DFT results

According to r2SCAN, Cu2AgAu8 (Cmmm) has an energy above hull of 65 meV/atom, a cohesive energy of 3.44 eV/atom, a states at Fermi level of 0.24 per eV per atom, an unenhanced Sommerfeld coefficient of 6.2 mJ/(mol K²), a density of 15.99 g/cm³ and a formation energy with spin-orbit coupling of 0.020 eV/atom.
According to r2SCAN, La6InGa5 intermetallic (Immm) has an energy above hull of 68 meV/atom, a cohesive energy of 3.97 eV/atom, a states at Fermi level of 0.43 per eV per atom, an unenhanced Sommerfeld coefficient of 12.2 mJ/(mol K²) and a density of 6.51 g/cm³.
At the r2SCAN level, RhPtGaAl intermetallic (P4mm) shows an energy above hull of 104 meV/atom, a cohesive energy of 5.22 eV/atom, a states at Fermi level of 0.38 per eV per atom, an unenhanced Sommerfeld coefficient of 3.60 mJ/(mol K²), a density of 11.72 g/cm³ and a formation energy with spin-orbit coupling of -0.814 eV/atom.
At the r2SCAN level, YPt2Cu intermetallic (P4/mmm) shows an energy above hull of 63 meV/atom, a cohesive energy of 5.69 eV/atom, a states at Fermi level of 0.16 per eV per atom, an unenhanced Sommerfeld coefficient of 1.52 mJ/(mol K²), a density of 13.5 g/cm³ and a formation energy with spin-orbit coupling of -0.815 eV/atom.
According to r2SCAN, SrNiIn3 intermetallic (I4mm) has an energy above hull of 75 meV/atom, a cohesive energy of 3.12 eV/atom, a states at Fermi level of 0.51 per eV per atom, an unenhanced Sommerfeld coefficient of 6.05 mJ/(mol K²) and a density of 6.69 g/cm³.
According to r2SCAN, the nickel rhodium phosphide Ni2RhP (Cmcm) has an energy above hull of 49 meV/atom, a cohesive energy of 5.02 eV/atom, a states at Fermi level of 0.64 per eV per atom, an unenhanced Sommerfeld coefficient of 6.04 mJ/(mol K²) and a density of 9.06 g/cm³.
According to r2SCAN, Pd5Al intermetallic (Pnma) has an energy above hull of 0.0 meV/atom, a cohesive energy of 4.48 eV/atom, a states at Fermi level of 0.55 per eV per atom, an unenhanced Sommerfeld coefficient of 7.86 mJ/(mol K²) and a density of 10.58 g/cm³.
According to r2SCAN, ScPdCuAu intermetallic (I-4m2) has an energy above hull of 68 meV/atom, a cohesive energy of 4.49 eV/atom, a states at Fermi level of 0.38 per eV per atom, an unenhanced Sommerfeld coefficient of 3.56 mJ/(mol K²), a density of 10.86 g/cm³ and a formation energy with spin-orbit coupling of -0.638 eV/atom.
According to r2SCAN, TmPdSn intermetallic (P-62m) (remark: 4f levels left out) has an energy above hull of 0.0 meV/atom, a states at Fermi level of 0.33 per eV per atom, an unenhanced Sommerfeld coefficient of 2.37 mJ/(mol K²), a density of 10.38 g/cm³ and a formation energy with spin-orbit coupling of -0.976 eV/atom.
At the r2SCAN level, LaMgCuAg intermetallic (F-43m) shows an energy above hull of 75 meV/atom, a cohesive energy of 3.26 eV/atom, a states at Fermi level of 1.07 per eV per atom, an unenhanced Sommerfeld coefficient of 10.12 mJ/(mol K²) and a density of 6.29 g/cm³.
According to r2SCAN, TiMn2Co5 (I4/mmm) has an energy above hull of 42 meV/atom, a cohesive energy of 4.55 eV/atom, a states at Fermi level of 0.63 per eV per atom, an unenhanced Sommerfeld coefficient of 11.84 mJ/(mol K²) and a density of 7.84 g/cm³.
According to r2SCAN, Mo3ReBe8 intermetallic (P3m1) has an energy above hull of 0.0 meV/atom, a cohesive energy of 4.94 eV/atom, a states at Fermi level of 0.22 per eV per atom, an unenhanced Sommerfeld coefficient of 6.4 mJ/(mol K²), a density of 7.42 g/cm³ and a formation energy with spin-orbit coupling of -0.369 eV/atom.
At the r²SCAN+rVV10 level, Y4Bi2AsS (P2/m) shows an energy above hull of 62 meV/atom, a cohesive energy of 5.14 eV/atom, a states at Fermi level of 0.27 per eV per atom, an unenhanced Sommerfeld coefficient of 5.12 mJ/(mol K²), a density of 6.84 g/cm³ and a formation energy with spin-orbit coupling of -1.553 eV/atom.
At the r2SCAN level, Co2NbGa intermetallic (P6_3/mmc) shows an energy above hull of 122 meV/atom, a cohesive energy of 4.90 eV/atom, a states at Fermi level of 0.27 per eV per atom, an unenhanced Sommerfeld coefficient of 2.52 mJ/(mol K²) and a density of 8.55 g/cm³.
According to r2SCAN, the scandium cobalt germanide ScCoGe (Pnma) has an energy above hull of 0.0 meV/atom, a cohesive energy of 4.90 eV/atom, a states at Fermi level of 0.29 per eV per atom, an unenhanced Sommerfeld coefficient of 2.07 mJ/(mol K²) and a density of 6.34 g/cm³.
According to r2SCAN, the indium niobium sulfide InNbS2 (P-6m2) has an energy above hull of 0.0 meV/atom, a cohesive energy of 4.73 eV/atom, a states at Fermi level of 0.38 per eV per atom, an unenhanced Sommerfeld coefficient of 3.56 mJ/(mol K²) and a density of 5.41 g/cm³.
At the r2SCAN level, Ba2PdCuAl6 intermetallic (R-3m) shows an energy above hull of 63 meV/atom, a cohesive energy of 3.74 eV/atom, a states at Fermi level of 0.26 per eV per atom, an unenhanced Sommerfeld coefficient of 6.1 mJ/(mol K²) and a density of 4.42 g/cm³.
According to r2SCAN, ordered CaGa0.25Al0.75 (Pmm2) has an energy above hull of 36 meV/atom, a cohesive energy of 3.07 eV/atom, a states at Fermi level of 0.44 per eV per atom, an unenhanced Sommerfeld coefficient of 2.08 mJ/(mol K²) and a density of 2.38 g/cm³.
At the r2SCAN level, Hf2Au8Al intermetallic (Immm) shows an energy above hull of 57 meV/atom, a cohesive energy of 4.37 eV/atom, a states at Fermi level of 0.28 per eV per atom, an unenhanced Sommerfeld coefficient of 7.3 mJ/(mol K²), a density of 16.39 g/cm³ and a formation energy with spin-orbit coupling of -0.423 eV/atom.
At the r²SCAN+rVV10 level, KBr2Cl6 (C2/c) shows an energy above hull of 81 meV/atom, a cohesive energy of 1.88 eV/atom, a states at Fermi level of 0.45 per eV per atom, an unenhanced Sommerfeld coefficient of 9.63 mJ/(mol K²) and a density of 2.65 g/cm³.
According to r2SCAN, Ta2WRu5B2 (P4/mbm) has an energy above hull of 0.0 meV/atom, a cohesive energy of 7.23 eV/atom, a states at Fermi level of 0.23 per eV per atom, an unenhanced Sommerfeld coefficient of 5.4 mJ/(mol K²), a density of 13.63 g/cm³ and a formation energy with spin-orbit coupling of -0.452 eV/atom.
According to r2SCAN, Mg3Ru2RhSn3 intermetallic (P-62m) has an energy above hull of 105 meV/atom, a cohesive energy of 3.88 eV/atom, a states at Fermi level of 0.48 per eV per atom, an unenhanced Sommerfeld coefficient of 10.08 mJ/(mol K²), a density of 7.75 g/cm³ and a formation energy with spin-orbit coupling of -0.213 eV/atom.
When FeAl (Pm-3m) is measured, the density is 5.6 g/cm³. At the r2SCAN level, iron monoaluminide (FeAl) (Cm) shows an energy above hull of 43 meV/atom, a cohesive energy of 4.33 eV/atom, a states at Fermi level of 0.36 per eV per atom, an unenhanced Sommerfeld coefficient of 1.70 mJ/(mol K²) and a density of 5.32 g/cm³.
According to r2SCAN, Nb2Ni3Pt3 intermetallic (R32) has an energy above hull of 94 meV/atom, a cohesive energy of 5.95 eV/atom, a states at Fermi level of 0.62 per eV per atom, an unenhanced Sommerfeld coefficient of 11.76 mJ/(mol K²), a density of 13.89 g/cm³ and a formation energy with spin-orbit coupling of -0.458 eV/atom.
According to r2SCAN, Pt3In2Ge (Cmcm) has an energy above hull of 0.0 meV/atom, a cohesive energy of 4.90 eV/atom, a states at Fermi level of 0.32 per eV per atom, an unenhanced Sommerfeld coefficient of 4.50 mJ/(mol K²), a density of 12.98 g/cm³ and a formation energy with spin-orbit coupling of -0.577 eV/atom.
At the r2SCAN level, the cobalt platinum antimonide Co2PtSb6 (P-31m) shows an energy above hull of 95 meV/atom, a cohesive energy of 3.54 eV/atom, a states at Fermi level of 0.48 per eV per atom, an unenhanced Sommerfeld coefficient of 10.26 mJ/(mol K²), a density of 8.89 g/cm³ and a formation energy with spin-orbit coupling of -0.160 eV/atom.
At the r2SCAN level, Zr2Ir5Al intermetallic (Pbam) shows an energy above hull of 0.0 meV/atom, a cohesive energy of 7.26 eV/atom, a states at Fermi level of 0.50 per eV per atom, an unenhanced Sommerfeld coefficient of 9.36 mJ/(mol K²), a density of 15.61 g/cm³ and a formation energy with spin-orbit coupling of -0.912 eV/atom.
According to r2SCAN, CoNi3Cu2 (P-3m1) has an energy above hull of 59 meV/atom, a cohesive energy of 4.36 eV/atom, a states at Fermi level of 0.95 per eV per atom, an unenhanced Sommerfeld coefficient of 13.50 mJ/(mol K²) and a density of 9.19 g/cm³.
According to r2SCAN, Y4ScMg3 intermetallic (P4/mmm) has an energy above hull of 22 meV/atom, a cohesive energy of 3.27 eV/atom, a states at Fermi level of 1.10 per eV per atom, an unenhanced Sommerfeld coefficient of 20.80 mJ/(mol K²) and a density of 3.49 g/cm³.
At the r2SCAN level, Lu2Ni3P4 (P-4m2) shows an energy above hull of 16 meV/atom, a cohesive energy of 5.09 eV/atom, a states at Fermi level of 0.29 per eV per atom, an unenhanced Sommerfeld coefficient of 6.12 mJ/(mol K²) and a density of 8.25 g/cm³.
At the r²SCAN+rVV10 level, Ca2SnBi4 (I4/mmm) shows an energy above hull of 81 meV/atom, a cohesive energy of 3.05 eV/atom, a states at Fermi level of 0.45 per eV per atom, an unenhanced Sommerfeld coefficient of 7.35 mJ/(mol K²), a density of 7.75 g/cm³ and a formation energy with spin-orbit coupling of -0.461 eV/atom.
According to r2SCAN, La2Pt4SnSi3 (P-4m2) has an energy above hull of 49 meV/atom, a cohesive energy of 5.88 eV/atom, a states at Fermi level of 0.54 per eV per atom, an unenhanced Sommerfeld coefficient of 12.8 mJ/(mol K²), a density of 10.82 g/cm³ and a formation energy with spin-orbit coupling of -1.077 eV/atom.